Calculated properties

B1 MgSe
functional: r2SCAN+rVV10
volume of the conventional unit cell: 162.3 Å³
number of formula units Z: 4

tetragonal CaLa2AlN (P4/mmm, #123)
functional: r2SCAN
volume of the conventional unit cell: 127.8 Å³
number of atoms in the cell: 5

orthorhombic YBiS3 (Pnma, #62)
functional: r2SCAN+rVV10
volume of the conventional unit cell (Z = 4): 461.8 Å³

C54 TiGe2 (Fddd)
functional: r2SCAN
volume of the conventional unit cell: 379.5 Å³
number of atoms in the cell: 24

Ti2SSeTe2 (P3m1)
functional: LDA
volume of the conventional unit cell: 134.1 Å³
number of formula units Z: 1

cubic Li2PdAl (F-43m, #216)
functional: HSE06
volume of the conventional unit cell: 224.0 Å³
number of atoms in the cell: 16
volume per atom: 14.00 Å³

Ag2SnSe2Te (Cmc21)
functional: PBEsol
volume of the conventional unit cell: 688.5 Å³
number of formula units Z: 4
volume per atom: 28.69 Å³

hexagonal Ga5As4P (P6_3/mmc, #194)
functional: r2SCAN+rVV10
volume of the conventional unit cell: 445.8 Å³
number of formula units Z: 2
volume per atom: 22.29 Å³

orthorhombic In4GaScSb6 (Pmm2, #25)
functional: PBEsol
volume of the conventional unit cell (12 atoms): 404.1 Å³

monoclinic AsN (Cm, #8)
functional: r2SCAN+D3(BJ)
volume of the conventional unit cell (Z = 4): 186.6 Å³

AgAlTe2 (R-3m)
functional: PET-MAD-S 1.6 (machine-learned potential)
volume of the conventional unit cell (hexagonal axes): 299.0 Å³
number of formula units Z: 3

tetragonal Cs2InCl5 (P4/mmm, #123)
functional: r2SCAN
volume of the conventional unit cell: 288.2 Å³
number of formula units Z: 1
volume per atom: 36.02 Å³